{"formula": "LiGe2P2", "sg": "No. 166", "xc": "r²SCAN+rVV10", "total spin moment [μB per formula unit]": 0.00}
{"formula": "Ti2Bi", "sg": "No. 139", "xc": "r2SCAN meta-GGA", "net magnetic moment [μB/formula unit]": 0.91}
{"formula": "Bi2FeAlO6", "sg": "R-3", "xc": "DFT (PBEsol)", "remark": "another spin order may be lower", "magnetic moment per formula unit [μB]": 5.0}
{"formula": "Hf2Zr7Rh2", "sg": "No. 12", "xc": "r2SCAN meta-GGA", "magnetic moment [μB/formula unit]": 0.06}
{"formula": "K2NpO4", "sg": "I4/mmm", "xc": "r²SCAN+rVV10", "magnetic moment [μB per formula unit]": 0.00}
{"formula": "Cu2HgSnTe2S2", "sg": "No. 42", "xc": "r²SCAN+rVV10", "net moment [μB per formula unit]": 0.00}
{"formula": "YRhSi", "sg": "P4/nmm", "xc": "r2SCAN meta-GGA", "net moment [μB/formula unit]": 0.31}
{"formula": "Ti2MnVPt4", "sg": "Cmmm", "xc": "MS-B86bl", "remark": "another spin order may be lower", "total spin moment [μB per formula unit]": 6.02}
{"formula": "CuBeGaSe3", "sg": "No. 9", "xc": "r²SCAN+rVV10", "magnetic moment [μB per formula unit]": 0.00}
{"formula": "Zr3TaOs3Si2", "sg": "No. 189", "xc": "r2SCAN meta-GGA", "net magnetic moment per formula unit [μB]": 0.00}
{"formula": "LaCu2Sn2", "sg": "No. 129", "xc": "r2SCAN meta-GGA", "magnetic moment [μB/formula unit]": 0.00}
{"formula": "C2H3O2Cl", "sg": "No. 4", "xc": "r²SCAN+D4", "net moment [μB per formula unit]": 0.00}
{"formula": "Cu2InAlO5", "sg": "No. 194", "xc": "r2SCAN meta-GGA", "remark": "another spin order may be lower", "total magnetic moment [μB per formula unit]": 2.00}
{"formula": "TbMnO3", "sg": "Pnma", "xc": "BEEF-vdW", "remark": "in its own antiferromagnetic order; 4f moments left out", "net moment [μB/formula unit]": 0.00}
{"formula": "YCrO4", "sg": "I41/amd", "xc": "HSEsol", "remark": "in its own antiferromagnetic order", "net moment [μB per formula unit]": 0.00}
{"formula": "AgAl3O5", "sg": "No. 2", "xc": "r2SCAN meta-GGA", "magnetic moment [μB per formula unit]": 0.00}
{"formula": "NdCuIn3", "sg": "No. 107", "xc": "PBEsol+SOC", "remark": "another spin order may be lower", "net moment [μB/formula unit]": 3.50}
{"formula": "IrFeCTe", "sg": "No. 31", "xc": "DFT (PBE)", "net magnetic moment per formula unit [μB]": 0.00}
{"formula": "TiMn2S6", "sg": "No. 164", "xc": "HSE06 hybrid DFT", "total spin moment per formula unit [μB]": 6.00}
{"formula": "ScZrRe3Al", "sg": "No. 186", "xc": "DFT (PBEsol)", "net moment per formula unit [μB]": 0.00}
{"formula": "RbNaBe2F6", "sg": "No. 4", "xc": "DFT (PBEsol)", "magnetic moment [μB/formula unit]": 0.00}
{"formula": "Na2MgGeS4", "sg": "No. 121", "xc": "r2SCAN meta-GGA", "net magnetic moment per formula unit [μB]": 0.00}
{"formula": "Mn3Ga4Si3N10", "sg": "No. 5", "xc": "r2SCAN meta-GGA", "magnetic moment per formula unit [μB]": 0.00}
{"formula": "Ba2SiS4", "sg": "P21/m", "xc": "r²SCANh", "net moment [μB/formula unit]": 0.00}